{"compound": "InGaAsSb", "space_group": "Cm", "method": "GGA-PBEsol", "unit cell volume [Å³]": 454.5, "number of formula units Z": 4}